{"compound": "ZrTiSe4", "space_group": "P2/m", "system": "sheet, 1 layer", "method": "PBE+D3(BJ)", "formation energy per atom [eV/atom]": -1.09}
{"compound": "rubidium copper arsenide RbCu₂As₄", "space_group": "I4/mmm, No. 139", "method": "r²SCAN+rVV10", "formation energy per atom [eV/atom]": -0.19}